Computed values

formula, space group, method, bulk modulus [GPa]
C10H9ClO2, P-1, r2SCAN+rVV10, 15